## NaSbF6 (sodium hexafluoroantimonate) (space group Fm-3m), hole-type charge carriers
r2SCAN + SOC results
remark: The holes are so heavy that they may hop rather than move in bands, which the calculation assumes
maximum PF/τ at 300 K: 21 ×10¹⁰ W/(m K² s)
maximum PF/τ at 600 K: 20 ×10¹⁰ W/(m K² s)
maximum PF/τ at 900 K: 17 ×10¹⁰ W/(m K² s)

## AlVO4 (aluminum vanadate) (space group Cmcm), hole-type charge carriers
HSE06 + SOC results
maximum PF/τ at 300 K: 7.6 ×10¹⁰ W/(m K² s)
maximum PF/τ at 600 K: 21 ×10¹⁰ W/(m K² s)
maximum PF/τ at 900 K: 32 ×10¹⁰ W/(m K² s)